Computed values

Task: estimate the r2SCAN with independent particles and HSE06's gap result for monoclinic F$_{10}$Si$_3$ [C2].
Answer: Abbe number (ν$_d$) 10.0, independent-particle electronic dielectric constant 1.77, maximum theoretical power conversion efficiency (PCE) of a solar absorber layer 500 nm thick 2.5 % and absorption coefficient at 589 nm 0.00 per μm